Calculated properties

At the hybrid DFT (HSE06) level, GaAl3P3Sb (R3m) shows a cell parameter a of 7.984 angstrom, a c lattice constant of 9.768 angstrom, a volumetric mass density of 3.376 g cm⁻³, a nearest-neighbor distance averaged over all atoms of 2.422 angstrom and a P–neighbour distance averaged over the 4 closest atoms of 2.405 angstrom.